At the r²SCAN level, tetragonal Sc2In3B2N7 (I4mm) shows a unit-cell volume (Z = 2) of 316.8 Å³.

At the PBEsol level, V3Mo2Ru (P4/mmm) shows a unit-cell volume of 82.34 Å³ and a number of formula units Z of 1.

According to r²SCAN, rhombohedral MoHg7As7P6 (R3) has a unit-cell volume (hexagonal axes) of 1629 Å³, a number of formula units Z of 3 and a volume per atom of 25.85 Å³.

At the r²SCAN level, orthorhombic Ca3GeO5 (Pmn2_1) shows a unit-cell volume (18 atoms) of 259.9 Å³.

At the MACE-MPA-0 (machine-learned potential) level, tetragonal La2ReO5 (P4/n) shows a unit-cell volume of 478.0 Å³ and a number of atoms in the cell of 32.

At the r²SCAN level, YbMnRhGe2 (I-4m2) shows a unit-cell volume of 175.4 Å³, a number of atoms in the cell of 10 and a volume per atom of 17.54 Å³.

At the r²SCAN level, rhombohedral FeCu6Zn12 (R-3) shows a unit-cell volume (hexagonal axes, Z = 3) of 752.4 Å³.

At the r²SCAN+rVV10 level, tetragonal Pb4SnS5 (I4/m) shows a unit-cell volume (Z = 2) of 516.4 Å³.

At the PBE level, RbAgZn (P4/nmm) shows a unit-cell volume of 195.4 Å³ and a number of atoms in the cell of 6.

According to rigid-ion Morse (force field), rhombohedral MgZnSi2O6 (R3) has a unit-cell volume (hexagonal axes) of 274.9 Å³ and a number of atoms in the cell of 30.

According to r²SCAN0, 7M weberite Ca2Ta2O7 has a unit-cell volume of 3918 Å³ and a number of formula units Z of 28.

According to EAM (force field), orthorhombic Pt3Ag5 (Cmmm) has a unit-cell volume (16 atoms) of 250.3 Å³ and a volume per atom of 15.64 Å³.

According to r²SCAN, monoclinic CdZn5STe3Se2 (Pm) has a unit-cell volume of 311.3 Å³, a number of atoms in the cell of 12 and a volume per atom of 25.94 Å³.

According to PBE, orthorhombic Mg14SiAs (Amm2) has a unit-cell volume of 696.1 Å³ and a number of atoms in the cell of 32.

At the r²SCAN+rVV10 level, monoclinic Eu2BS3Br (Cc) shows a unit-cell volume of 670.3 Å³ and a number of atoms in the cell of 28.

At the PBE0 level, In2Ge2O7 (Fd-3m) shows a unit-cell volume of 917.5 Å³ and a number of atoms in the cell of 88.

According to PBE+U, monoclinic Li2Mn3AsO8 (C2/m) has a unit-cell volume (28 atoms) of 302.7 Å³ and a volume per atom of 10.81 Å³.

According to r²SCAN, cubic ScHf3N4 (Pm-3m) has a unit-cell volume of 91.44 Å³ and a number of atoms in the cell of 8.

According to r²SCAN+rVV10, rhombohedral PdPt3Se8 (R-3m) has a unit-cell volume (hexagonal axes, 36 atoms) of 811.4 Å³.

According to r²SCAN, La3Ni4Zn4 (Immm) has a unit-cell volume (22 atoms) of 403.7 Å³.

At the LDA level, orthorhombic CsDyZnTe3 (Cmcm) shows a unit-cell volume of 795.6 Å³, a number of atoms in the cell of 24 and a volume per atom of 33.15 Å³.

At the r²SCAN+SOC level, SrCaS2 (R-3m) shows a unit-cell volume (hexagonal axes) of 303.5 Å³ and a number of atoms in the cell of 12.

According to PET-OMat-S (machine-learned potential), monoclinic LiScN2I2 (P2_1/c) has a unit-cell volume (12 atoms) of 347.8 Å³.

According to r²SCAN+D4, orthorhombic Sr(N3)2 (Fddd) has a unit-cell volume of 836.6 Å³, a number of atoms in the cell of 56 and a volume per atom of 14.94 Å³.